Computed values

| crystal | space group | case | theory | result |
|---|---|---|---|---|
| Y4Zn3Ga | #166 | under uniaxial strain of +3.6% in the [1-100] direction | DFT (r2SCAN) | volume 23.1 Å³ per atom |
| Ta4Nb5 | #139 | - | SG4 | density of states within about 0.2 eV of the Fermi level 1.363 states/eV per atom |
| RbAuBr2 | #166 | - | r2SCAN+rVV10 | mean Bader basin volume (Rb) 29.2 Å³; mean Bader basin volume (Au) 37.0 Å³; mean Bader basin volume (Br) 40.7 Å³ |
| K3Na2TlBr6 | #12 | - | r2SCAN+rVV10 | energy of formation -1.72 eV per atom |
| K4UO2(PO4)2 | #137 | - | DFT (r2SCAN) | shear modulus 26.7 GPa; Young's modulus 68.8 GPa; Poisson ratio 0.29; density 3.63 g/cm³; hydrostatic bulk modulus 51.6 GPa; universal anisotropy index 1.3 |
| Ca2In3Ge2 | #65 | - | DFT (r2SCAN) | interband ε2 (3 eV) 11; interband ε2 (5 eV) 4.4 |
| Cs2NbI2Cl4 | #139 | - | r2SCAN+rVV10 | hole mass (in the ab plane) 1.6 m_e; hole mass (along c) 1.5 m_e |
| Cs2BaGe2Te4 | #12 | - | DFT (r2SCAN) | mean electron mass 0.27 electron masses |